crystal & space group & method & result \\
\hline
copper ruthenium oxide (Cu$_{2}$RuO$_{5}$) & I4mm, #107 & r2SCAN+U+rVV10 & cell volume V 255.2 Å³; number of formula units Z 2 \\
In$_{2}$AlGaSSe$_{3}$ & Cm, #8 & PET-OMat-S+D3(BJ) (machine-learned potential) & cell volume V 414.0 Å³; number of atoms in the cell 16; volume per atom 25.88 Å³ \\